First-principles data

1. amorphous Ge$_{43}$As$_9$Te$_{25}$Se$_{23}$: r2SCAN+rVV10 (remark: a learned potential made the glass; this method failed its lab check; its conductivities tend to be low) Allen-Feldman thermal conductivity at 300 K 0.168 W/(m K), thermal diffusivity at 300 K 0.122 mm²/s